DFT results

compound & space group & system & functional & remark & result & experimental value \\
\hline
Ba2V2Se2OF2 & I4/mmm & +1.5% uniaxial strain along [100] & DFT-r2SCAN & not the ground state & density 5.571 g/cm³ & - \\
Ru$_{2}$MnO$_{6}$ & P$\bar{3}$1m & - & r²SCAN+U & - & density 6.06 g/cm³; decomposition energy ΔE$_{d}$ (compound minus competing phases) 60 meV atom⁻¹; density of states at the Fermi level 0.05 per eV per atom & - \\
MoCaO$_{3}$ & P$\bar{1}$ & - & r²SCAN+rVV10 & - & density 4.99 g/cm³; decomposition energy ΔE$_{d}$ (compound minus competing phases) 128 meV atom⁻¹; cohesive energy (E$_{coh}$) 5.92 eV atom⁻¹ & MoCaO3 (perovskite type, Pnma): density 5.171 g/cm³ (X-ray cell volume) \\
CoCu6 & R-3 & - & DFT-r2SCAN & - & density 9.092 g/cm³; avg. NN distance r$_{NN}$ 2.527 angstrom; lattice parameter a 6.698 angstrom; cell parameter along the c axis 6.208 angstrom; ⟨d⟩ from the Co site to its 12 NNs 2.533 angstrom & - \\
amorphous Zr61Sr39 oxide & - & - & r²SCAN+rVV10 & a learned potential made the glass & density 4.96 g/cm³ & - \\
Zr4PbC2 & Cmcm & - & DFT-r2SCAN & - & density 8.02 g/cm³; decomposition energy ΔE$_{d}$ (compound minus competing phases) 91 meV atom⁻¹; cohesive energy (E$_{coh}$) 6.53 eV atom⁻¹; density of states at the Fermi level 0.38 per eV per atom & - \\
Bi$_{5}$As$_{11}$O$_{23}$ & P1 & - & DFT-r2SCAN & - & density 5.83 g/cm³; decomposition energy ΔE$_{d}$ (compound minus competing phases) 33 meV atom⁻¹; cohesive energy (E$_{coh}$) 4.04 eV atom⁻¹ & - \\
MoZrN$_{2}$ & Pnma & - & DFT-r2SCAN & - & density 8.17 g/cm³; decomposition energy ΔE$_{d}$ (compound minus competing phases) 120 meV atom⁻¹; cohesive energy (E$_{coh}$) 6.39 eV atom⁻¹; density of states at the Fermi level 0.10 per eV per atom & - \\
HgCa$_{2}$Sb$_{2}$ & Cmc2$_{1}$ & - & r²SCAN+rVV10 & - & density 6.01 g/cm³; decomposition energy ΔE$_{d}$ (compound minus competing phases) -13 meV atom⁻¹; cohesive energy (E$_{coh}$) 3.04 eV atom⁻¹ & - \\
KPb$_{2}$C$_{2}$O$_{6}$F & P6$_{3}$/mmc & - & r²SCAN+rVV10 & - & density 5.94 g/cm³; decomposition energy ΔE$_{d}$ (compound minus competing phases) -10 meV atom⁻¹; cohesive energy (E$_{coh}$) 5.18 eV atom⁻¹ & density 5.807 g/cm³ (X-ray density) \\
Si$_{0.64}$Y$_{0.36}$O$_{x}$N$_{y}$ glass (N/(N+O) = 0.06) & - & - & a learned potential & - & density 3.407 g/cm³; atom density 72.747 atoms/nm³; average cation coordination number 4.907 & - \\
ordered Sc$_{0.75}$Al$_{0.25}$N & R$\bar{3}$m & - & DFT-r2SCAN & - & density 4.27 g/cm³; decomposition energy ΔE$_{d}$ (compound minus competing phases) 110 meV atom⁻¹; cohesive energy (E$_{coh}$) 6.29 eV atom⁻¹ & - \\
Se$_{60}$Si$_{25}$Te$_{15}$ glass & - & - & r²SCAN+rVV10 & a learned potential made the glass & density 3.831 g/cm³; Young modulus 12.479 GPa; mean coordination number (MCN) 2.507; mean bond distance 2.356 angstrom; formation energy E$_{f}$ -0.279 eV atom⁻¹ & - \\
Mg4YSe5 & I4/mmm & - & DFT-r2SCAN & - & density 4.480 g/cm³; avg. NN distance r$_{NN}$ 2.727 angstrom; lattice parameter a 3.926 angstrom; cell parameter along the c axis 27.94 angstrom; ⟨d⟩ from the Y site to its 6 NNs 2.817 angstrom & - \\
C & R-3m & - & r²SCAN+D4 & - & density 2.21 g/cm³; decomposition energy ΔE$_{d}$ (compound minus competing phases) 5 meV atom⁻¹; density of states at the Fermi level 0.01 per eV per atom & C (graphite, P63/mmc): density 2300 kg/m³, or 2.3 g/cm³ (293 K) \\
Ca$_{2}$Ag$_{5}$Bi$_{5}$Ge$_{5}$OHSe$_{16}$F & P2$_{1}$/m & - & r²SCAN+rVV10 & - & density 6.81 g/cm³; cohesive energy (E$_{coh}$) 3.49 eV atom⁻¹ & - \\
Y$_{3}$SiC & Pm$\bar{3}$m & - & DFT-PBEsol & - & density 4.760 g/cm³; avg. NN distance r$_{NN}$ 2.571 angstrom; lattice parameter a 4.748 angstrom; ⟨d⟩ from the Y site to its 2 NNs 2.374 angstrom & - \\
InZnBaLiF$_{6}$ & F$\bar{4}$3m & - & DFT-r2SCAN & - & density 5.40 g/cm³; decomposition energy ΔE$_{d}$ (compound minus competing phases) 58 meV atom⁻¹; cohesive energy (E$_{coh}$) 4.29 eV atom⁻¹ & - \\
Al$_{0.69}$Zr$_{0.16}$Ti$_{0.1}$Hf$_{0.05}$O$_{1.655}$ glass & - & - & r²SCAN+rVV10 & a learned potential made the glass & density 4.13 g/cm³ & - \\
ScGe$_{3}$ & Cmcm & - & DFT-r2SCAN & - & density 5.91 g/cm³; decomposition energy ΔE$_{d}$ (compound minus competing phases) 63 meV atom⁻¹; cohesive energy (E$_{coh}$) 4.30 eV atom⁻¹; density of states at the Fermi level 0.31 per eV per atom & - \\
Pd$_{2}$Se$_{3}$ & Cmcm & - & r²SCAN+rVV10 & - & density 6.57 g/cm³; decomposition energy ΔE$_{d}$ (compound minus competing phases) 27 meV atom⁻¹; cohesive energy (E$_{coh}$) 3.72 eV atom⁻¹ & - \\
Mg3Cd2O5 & R-3m & - & DFT-r2SCAN & - & density 5.81 g/cm³; decomposition energy ΔE$_{d}$ (compound minus competing phases) 57 meV atom⁻¹; cohesive energy (E$_{coh}$) 4.38 eV atom⁻¹ & - \\
LiIn7Nb8F48 & R-3 & - & DFT-r2SCAN & - & density 3.41 g/cm³; decomposition energy ΔE$_{d}$ (compound minus competing phases) 25 meV atom⁻¹; cohesive energy (E$_{coh}$) 4.77 eV atom⁻¹ & - \\
MoHfTaP$_{3}$ & R3 & - & DFT-r2SCAN & - & density 9.489 g/cm³; avg. NN distance r$_{NN}$ 2.525 angstrom; lattice parameter a 5.783 angstrom; cell parameter along the c axis 9.938 angstrom; ⟨d⟩ from the Hf site to its 6 NNs 2.561 angstrom & - \\